Computed values

Calculations on FeNi5Pt6 (Immm) with r2SCAN+SOC yield a hardness parameter κ of 1.83, a theoretical limit of the magnetic energy product (BH)_max of 109 kJ/m³ and a μ₀M_spin of 0.74 T.
With r2SCAN meta-GGA, we obtain for amorphous B0.6Nb0.4O1.9 on an InGaSb2 substrate (remark: a learned potential made the glass; this method failed its lab check) a dielectric layer mass density of 2.667 g/cm³ and an electronic dielectric constant of the gate insulator of 2.859.